Simulation summary

r2SCAN+rVV10 predicts that Sb₂Se₂S (space group R3̄m, rhombohedral) has a total magnetic moment of 0.00 μB per formula unit. DFT (r2SCAN) predicts that La6Ir3Pt (space group P21/m) has a magnetic moment per formula unit of 0.00 μB. DFT (PBE) gives MnPtNi₆ (space group P4/mmm, tetragonal) (remark: another spin order may be lower) a magnetic moment of 7.25 μB per formula unit. DFT (r2SCAN) gives Ba₂Eu₂ZnPtO₈ (space group Pnma, orthorhombic) a magnetic moment of 12.00 μB/formula unit. DFT (r2SCAN) gives Ga₂MoO₅ (space group C2/c, monoclinic) (remark: the magnetic order is undecided) a net magnetic moment per f.u. of 0.4 μ_B. r2SCAN+rVV10 predicts that CrTi₃Te₈ (space group C2/m, monoclinic) has a net magnetic moment of 0.00 μB/formula unit. DFT (r2SCAN) predicts that Nb₁₁W₂InSe₂ (space group P4/mmm, tetragonal) has a magnetic moment per formula unit of 0.00 μB. r2SCAN+rVV10 predicts that In₄Te₃S (space group P6₃mc, hexagonal) has a net magnetic moment per f.u. of 0.00 μ_B. DFT (r2SCAN) predicts that SrCoIn₅ (space group P4/mmm, tetragonal) has a magnetic moment per formula unit of 0.00 μB. DFT (r2SCAN) predicts that Ca₂MnAl₃ (space group P6₃/mmc, hexagonal) has a net magnetic moment of 0.00 μB per formula unit. r2SCAN+rVV10 gives La₄GeSbN (space group Cmcm, orthorhombic) a magnetic moment of 1.1 μB per formula unit. DFT (r2SCAN) predicts that Zr₄BN (space group Imma, orthorhombic) has a total spin moment per formula unit of 0.00 μB.